{"formula": "Ti2HfCN2", "sg": "P3m1, #156", "xc": "r2SCAN meta-GGA", "unit cell volume (6 atoms) [Å³]": 62.89}
{"formula": "TiNi2Al", "sg": "Fm-3m", "xc": "DFT (PBEsol)", "unit cell volume (16 atoms) [Å³]": 198.4}
{"formula": "PtTaS3Se", "sg": "P3m1, #156", "xc": "rVV10", "unit cell volume [Å³]": 123.8, "number of atoms in the cell": 6}
{"formula": "InSc2Te2S2", "sg": "C2/m, #12", "xc": "DFT (PBEsol)", "unit cell volume [Å³]": 362.6, "number of formula units Z": 2}
{"formula": "Al2In2P3N", "sg": "Pmm2, #25", "xc": "DFT (PBEsol)", "unit cell volume [Å³]": 158.2, "number of formula units Z": 1}
{"formula": "Ga2Al4AsP5", "sg": "P1, #1", "xc": "MS2", "unit cell volume (Z = 1) [Å³]": 251.6}
{"formula": "tin monoxide", "sg": "Pmn21, #31", "xc": "PET-MAD-S 1.6+D3(BJ) (machine-learned potential)", "unit cell volume [Å³]": 77.11, "number of atoms in the cell": 4}
{"formula": "Zr4Ti4CuAg3", "sg": "Cm", "xc": "PET-OMat-S (machine-learned potential)", "unit cell volume [Å³]": 454.9, "number of formula units Z": 2}
{"formula": "MnBaCl6", "sg": "R-3, #148", "xc": "DFT (PBE)", "unit cell volume (hexagonal axes) [Å³]": 676.8, "number of formula units Z": 3, "volume per atom [Å³]": 28.20}
{"formula": "Zn2CdSe2Te", "sg": "P3m1, #156", "xc": "PET-OMAD-S (machine-learned potential)", "unit cell volume [Å³]": 156.6, "number of atoms in the cell": 6}
{"formula": "Al4RhRu3", "sg": "Im-3m, #229", "xc": "PET-MAD-S 1.6 (machine-learned potential)", "unit cell volume (16 atoms) [Å³]": 212.0}
{"formula": "GeSe·2H2O", "sg": "Cmc21, #36", "xc": "r2SCAN+D4", "unit cell volume (Z = 4) [Å³]": 372.2}
{"formula": "SBN50", "sg": "P2/m, #10", "xc": "MACE-MPA-0+D3(BJ) (machine-learned potential)", "unit cell volume [Å³]": 275.8, "number of atoms in the cell": 18, "volume per atom [Å³]": 15.32}
{"formula": "MgCu2SiS4", "sg": "Cmcm, #63", "xc": "r2SCAN meta-GGA", "unit cell volume [Å³]": 623.4, "number of atoms in the cell": 32, "volume per atom [Å³]": 19.48}
{"formula": "Rh4SbAs3Se4", "sg": "R3, #146", "xc": "r2SCAN+SOC", "unit cell volume (hexagonal axes, Z = 3) [Å³]": 660.7, "volume per atom [Å³]": 18.35}
{"formula": "NiCrP", "sg": "P-62m, #189", "xc": "r2SCAN meta-GGA", "unit cell volume (Z = 3) [Å³]": 107.5}